Calculated properties

crystal & space group & method & unit cell volume [Å³] & number of atoms in the cell \\
\hline
CsRb$_{2}$KH$_{4}$ & Cmmm & r²SCAN+D3(BJ) & 423.0 & 16 \\
Al$_{2}$Mo & P4/mmm & EAM (force field) & 65.92 & 3 \\